| formula | symmetry | theory | result |
|---|---|---|---|
| niobium oxydibromide | C2, monoclinic | r²SCAN+rVV10 | Fröhlich coupling constant for electrons 1.94; Fröhlich polaron binding energy for electrons 90.4 meV; average LO phonon energy 49 meV; ε<sub>static</sub> (polaron model input) 13.2 |
| KCdBi | P4/nmm | mBJ | calculated band gap 0.23 eV |
| PSeS | Fdd2, orthorhombic | r2SCAN | calculated band gap 1.49 eV |
| Cr<sub>7</sub>Se<sub>9</sub>Cl<sub>3</sub> | P1, triclinic | r2SCAN | cell volume per atom 21.7 Å3/atom |